DFT results

With r2SCAN, we obtain for a-Si₀.₄₁Sc₀.₂₂Ta₀.₂₁La₀.₁₆O₁.₆₇N₀.₁₆ (remark: a learned potential made the glass) a per-atom formation energy of -3.037 eV atom⁻¹. With r2SCAN, we obtain for a-SiO₂–Ta₂O₅–TiO₂ (61.6 mol% SiO₂, 25.8 mol% Ta₂O₅, 12.6 mol% TiO₂) (remark: a learned potential made the glass) a per-atom formation energy of -2.952 eV atom⁻¹. Calculations on a-S₆₄.₅Sb₂₄Ge₁₁.₅ with r²SCAN+D3 (remark: a learned potential made the glass) yield a per-atom formation energy of -0.227 eV atom⁻¹. With r2SCAN, we obtain for a-Mg₀.₅Si₀.₅O₀.₈₁N₀.₄₆ (remark: a learned potential made the glass) a per-atom formation energy of -2.225 eV atom⁻¹. Calculations on a-Te₄₃.₇As₃₅S₁₂.₃Si₉ with r²SCAN+D3 (remark: a learned potential made the glass) yield a per-atom formation energy of -0.012 eV atom⁻¹. Calculations on a-Y₂O₃–SiO₂–MgO–Al₂O₃ (20.6 mol% Y₂O₃, 36.1 mol% SiO₂, 34.8 mol% MgO, 8.4 mol% Al₂O₃) with r2SCAN (remark: a learned potential made the glass) yield a per-atom formation energy of -3.252 eV atom⁻¹. With r2SCAN, we obtain for amorphous Si55Y35Ta10 oxynitride with 10% N (remark: a learned potential made the glass) a per-atom formation energy of -3.027 eV atom⁻¹. Calculations on amorphous La59Si41 oxynitride with 24% N with r2SCAN (remark: a learned potential made the glass) yield a per-atom formation energy of -2.918 eV atom⁻¹.